Calculations on Al7Mn4YTe16 [P-4] with HSE yield a unit cell volume (28 atoms) of 922.3 Å³.

Calculations on Ga3NSbAs [Cc] with GGA-PBEsol yield a unit cell volume (24 atoms) of 475.3 Å³ and a volume per atom of 19.80 Å³.

Calculations on RbOs2S6 [Fd-3m] with GGA-PBEsol yield a unit cell volume (72 atoms) of 1691 Å³.

With r2SCAN+D4, we obtain for AgInSe2 [R-3m] a unit cell volume (hexagonal axes) of 267.0 Å³ and a number of atoms in the cell of 12.